DFT results

formula  space group  case  functional  remark  result
Sb5Se8  F-43m  -  r2SCAN+rVV10  -  Sb 5s contribution to N(E_F) in states per eV per Sb atom 0.23; Sb 5p contribution to N(E_F) in states per eV per Sb atom 0.11; Se 4p contribution to N(E_F) in states per eV per Se atom 0.44
Fe4Ni5(100) slab  I4/mmm  7.5 Å film  HSE06 hybrid DFT  -  WF 4.16 eV
MnTi3S6  R-3  -  r2SCAN meta-GGA  -  stiffness matrix element C15 -3.9 GPa
langasite-type Sr3Ga3NbSi2O14  -  at 600 K  r2SCAN meta-GGA  -  ω at 50% κ_ph accumulation 56 1/cm; ω at 90% κ_ph accumulation 319 1/cm
BaSrOSe  Pca21  -  HSE06 hybrid DFT  -  calculated electronic band gap 3.17 eV
Mn2Ru5Co  P3m1  on the lattice of Mn2Fe5Co  r2SCAN meta-GGA  -  average nearest-neighbor distance 2.333 Å; ⟨d⟩ from the Ru site to its 12 NNs 2.445 Å
Yb5Fe4Al17Si6  P4/mmm  -  r2SCAN meta-GGA  metallic, and in good metals electrons carry most of the heat  B/G ratio 1.32; P-wave velocity V_P 5.78 km/s; transverse sound velocity 3.55 km/s; average sound velocity 3.92 km/s; Debye characteristic temperature 461 K; amorphous limit of the lattice thermal conductivity 1.1 W m⁻¹ K⁻¹
TiZr2C2  Immm  +1% biaxial strain in the (001) plane  DFT-LDA  -  calculated electronic band gap 0.00 eV